Calculated properties

When electrons in Rb2(H3PO4)(SeO4) (Pc, monoclinic) is calculated with HSE06 + spin-orbit coupling, the S (600 K, doping 1e+18 cm⁻³) is -520 μV K⁻¹, the S (600 K, doping 1e+19 cm⁻³) is -324 μV K⁻¹, the S (600 K, doping 1e+20 cm⁻³) is -145 μV K⁻¹ and the S (600 K, doping 1e+21 cm⁻³) is -33 μV K⁻¹. When Ca2Ir4Ga3Ge (P-4m2) is calculated with r2SCAN, the unscreened Drude plasma energy is 3.96 eV, the smallest eigenvalue of the unscreened plasma frequency tensor is 2.63 eV, the lowest-energy plasmon is 13.83 eV, the plasmonic FOM (−Re ε/Im ε) at 633 nm is 0.10, the solar-weighted absorptance of an optically thick sample is 40 % and the daylight transmittance of a 10 nm film is 21 %. We ran r2SCAN on the 119Sn Mössbauer spectrum of La3SnC (P-1, triclinic) and found that its isomer shift (IS) at the Sn site relative to CaSnO3 or SnO2 is 1.86 mm/s, its Mössbauer quadrupole splitting of tin is 0.69 mm/s, its EFG tensor eigenvalue Vzz for Sn is -7.81 ×10²¹ V/m² and its Sn-site field-gradient asymmetry parameter is 0.68. We ran r2SCAN+rVV10 on C16H13NO4 (P-1, triclinic) and found that its C–H nearest-neighbor distance is 1.08 angstrom, its O–N nearest-neighbor distance is 1.22 angstrom, its C–O nearest-neighbor distance is 1.23 angstrom and its smallest carbon–carbon separation d_min is 1.35 angstrom. When Pt2Al (I4/mmm, tetragonal) is calculated with BLYP, the atomic volume is 16 A^3/atom. When B8O (Cm, monoclinic) is calculated with r2SCAN, the electron effective mass m* is 1.10 m_0. When Ag2CrCl6 (P-1, triclinic) is calculated with r2SCAN+U+rVV10, the plasma frequency is 0.41 eV, the rms electron group velocity at EF is 0.93 ×10⁵ m/s, the ρ0 × λ is 312 ×10⁻¹⁶ Ω m², the minimum plasma energy ħω_p is 0.16 eV, the maximum plasma frequency is 0.63 eV and the best-axis ρλ is 145 ×10⁻¹⁶ Ω m². We ran r2SCAN on Ca2AgBiS4 (Fmm2) and found that its elastic tensor component C11 is 101 GPa, its elastic tensor component C12 is 27.0 GPa, its elastic tensor component C13 is 38.8 GPa, its elastic tensor component C22 is 105 GPa, its elastic tensor component C23 is 25.1 GPa and its elastic tensor component C33 is 91.4 GPa.